Computed values

According to DFT (PBEsol), AgCdAl8 (space group P3m1) has a formation energy of 0.00 eV/atom. According to DFT (PBE), Fe2Co5Ga (space group I4/mmm) has a magnetic moment of 1.66 μB/atom.